Calculated properties

| Crystal | Symmetry | Functional | Result |
|---|---|---|---|
| Li$_4$Fe$_3$Sn$_2$V$_3$O$_{16}$ | P1, No. 1 | r2SCAN+U | formation energy per atom -2.14 eV/atom |
| NaBaPoBr | P4/nmm, No. 129 | r2SCAN meta-GGA | net magnetic moment μ 0.00 μB per atom |
| Ga$_2$AlN$_2$P | Imm2, No. 44 | r2SCAN meta-GGA | volume 13.7 Å^3/atom |
| CoRuGaGe | F-43m, No. 216 | r2SCAN meta-GGA | 4p orbital population per Ga atom (occupied states) 2.1; occupied Ga 4p band centre relative to E$_F$ -4.91 eV; 4s orbital population per Ge atom (occupied states) 1.2; occupied Ge 4s band centre relative to E$_F$ -10.09 eV; 4p orbital population per Ge atom (occupied states) 2.7; occupied Ge 4p band centre relative to E$_F$ -5.06 eV |